Calculated properties

formula  space group  functional  result
Ni2 Si2 Ti1 Zr1  R3m  OFR2  unit cell volume (hexagonal axes) 270.9 Å³; number of formula units Z 3; volume per atom 15.05 Å³
Co8 Ir1 Ni1  P3m1  SevenNet-0 (machine-learned potential)  unit cell volume (10 atoms) 114.5 Å³; volume per atom 11.45 Å³
Cs2H6GeO6  R-3  optPBE-vdW  unit cell volume (hexagonal axes) 578.1 Å³; number of formula units Z 3
Ca3LaPd4  P4/mmm  DFT-r2SCAN  unit cell volume 179.3 Å³; number of atoms in the cell 8
Heusler ZrPd2Al  -  DFT-PBEsol  unit cell volume (16 atoms) 260.2 Å³; volume per atom 16.26 Å³
Cs4 In1 Na1 Te4  I222  DFT-PBE  unit cell volume (Z = 2) 976.0 Å³
VO2F  P21/c  DFT-r2SCAN  unit cell volume (Z = 4) 224.0 Å³
Cd2AsBr  I-42d  DFT-r2SCAN  unit cell volume 500.0 Å³; number of formula units Z 4; volume per atom 31.25 Å³
Bi3 Ca3 Rh1  P21/m  DFT-r2SCAN  unit cell volume 834.4 Å³; number of formula units Z 4; volume per atom 29.80 Å³
CdCl2 (cadmium(II) chloride)  R-3m  DFT (LDA)  unit cell volume (hexagonal axes, Z = 3) 208.0 Å³
Fe1 Ga1 In1 Se4  I-4  PET-OMat-S (machine-learned potential)  unit cell volume 372.8 Å³; number of formula units Z 2
Al1 As7 In3 Tl3  R3m  DFT-PBEsol  unit cell volume (hexagonal axes, 42 atoms) 1186 Å³
F3 Li2 Rb1  I4/mmm  PET-MAD-S 1.6 (machine-learned potential)  unit cell volume (12 atoms) 145.7 Å³
ordered Mg0.6Zn0.4O  C2/m  rigid-ion Morse (force field)  unit cell volume 186.7 Å³; number of atoms in the cell 20; volume per atom 9.335 Å³
Pd2 Ta5  I4/mmm  DFT-PBEsol  unit cell volume 234.5 Å³; number of formula units Z 2; volume per atom 16.75 Å³
CsCl-type LaZn  Pm-3m  DFT-PBE  unit cell volume (Z = 1) 53.30 Å³
CoS2O6F2 (cobalt(II) fluorosulfate)  P-3  rVV10  unit cell volume 145.8 Å³; number of formula units Z 1; volume per atom 13.25 Å³
zinc-blende silicon carbide  -  DFT-PBE  unit cell volume (Z = 4) 84.04 Å³
Tl2CdPbS4  I-42m  MACE-MPA-0 (machine-learned potential)  unit cell volume 451.2 Å³; number of atoms in the cell 16
diamond-cubic Ge  Fd-3m  DFT-PBE  unit cell volume (8 atoms) 190.8 Å³
wurtzite lithium chloride  -  SCAN  unit cell volume (Z = 2) 81.35 Å³; volume per atom 20.34 Å³
cubic rubidium germanium iodide  -  DFT (LDA)  unit cell volume (5 atoms) 191.2 Å³; volume per atom 38.25 Å³
ZnS (zinc(II) sulfide)  Pa-3  DFT-HSE06  unit cell volume (Z = 8) 295.4 Å³
Ag4 Ge1 Zn4  I4/mmm  MACE-MPA-0 (machine-learned potential)  unit cell volume 297.1 Å³; number of formula units Z 2
La4RhGa  C2/c  DFT-r2SCAN  unit cell volume (24 atoms) 710.2 Å³
O47 S1 Ti16 Zn16  P1  r2SCANh  unit cell volume 828.0 Å³; number of atoms in the cell 80
β-gallia  C2/m  revPBE+D3  unit cell volume 215.6 Å³; number of atoms in the cell 20; volume per atom 10.78 Å³
Br1 F5 Fe2  Amm2  r2SCAN+U  unit cell volume 264.0 Å³; number of formula units Z 2
Ga2Al3P3As2  R3m  r2SCAN+rVV10  unit cell volume (hexagonal axes, 30 atoms) 636.7 Å³; volume per atom 21.22 Å³
Sr2ZnSn3  Cm  DFT-r2SCAN  unit cell volume (Z = 2) 366.4 Å³
Na2(HPO3F)2·5H2O  C2/c  r2SCAN+rVV10  unit cell volume 1146 Å³; number of formula units Z 4
InAlPAs  P3m1  DFT-PBE  unit cell volume (4 atoms) 99.50 Å³; volume per atom 24.88 Å³